Computed values

| Formula | Space group | Functional | Nearest neighbours (Mo–Mo) [Å] | Nearest neighbours (Ta–Mo) [Å] |
|---|---|---|---|---|
| monoclinic Ta4Mo3 | C2/m | r²SCAN | 2.73 | 2.75 |